HSE06 run on Mn3Fe2Ni in P3m1 finished: volume of the conventional unit cell (Z = 1) = 87.26 Å³